Simulation summary

At the r2SCAN+rVV10 level, CdBe₇S₅Se₃ in #156 shows a unit-cell volume (16 atoms) of 265.2 Å³.

At the DFT (LDA) level, Zr2GeAsSeS in P-4m2 shows a unit-cell volume (12 atoms) of 213.6 Å³ and a volume per atom of 17.80 Å³.

According to DFT-r2SCAN, GeP₂ in #62 has a unit-cell volume (24 atoms) of 544.1 Å³.

At the r2SCANh level, cubic CdO₂ shows a unit-cell volume of 148.6 Å³, a number of atoms in the cell of 12 and a volume per atom of 12.38 Å³.

According to DFT-r2SCAN, Co4SnSb12 in Im-3 has a unit-cell volume of 764.0 Å³ and a number of atoms in the cell of 34.

According to DFT-r2SCAN, RbHf2Cl6 in P-31m has a unit-cell volume (9 atoms) of 260.8 Å³ and a volume per atom of 28.98 Å³.

At the DFT-PBEsol level, LiPbF₃ in #160 shows a unit-cell volume (hexagonal axes) of 181.2 Å³ and a number of formula units Z of 3.

At the EAM (force field) level, FeCoNiPt in #44 shows a unit-cell volume of 188.4 Å³, a number of atoms in the cell of 16 and a volume per atom of 11.78 Å³.

At the SevenNet-0 (machine-learned potential) level, CdZn2P2 in P-42m shows a unit-cell volume (10 atoms) of 206.4 Å³.

According to PET-OMat-S (machine-learned potential), Hf4InAl in P-6m2 has a unit-cell volume of 125.3 Å³ and a number of formula units Z of 1.

According to PBE+D3(BJ), Ta₂MoReS₄Te₄ in #6 has a unit-cell volume of 252.8 Å³, a number of atoms in the cell of 12 and a volume per atom of 21.06 Å³.

At the DFT-PBEsol level, Mg₃Sc₄Cu in #123 shows a unit-cell volume of 169.5 Å³ and a number of formula units Z of 1.

According to DFT (LDA), TiN has a unit-cell volume (Z = 4) of 72.65 Å³.

At the PET-OMat-S (machine-learned potential) level, MgNiCr4O8 in F-43m shows a unit-cell volume of 609.5 Å³ and a number of atoms in the cell of 56.

At the HISS level, SiS2 in P3221 shows a unit-cell volume of 191.8 Å³, a number of formula units Z of 3 and a volume per atom of 21.31 Å³.

At the DFT (LDA) level, Ta in Fm-3m shows a unit-cell volume of 71.07 Å³ and a number of atoms in the cell of 4.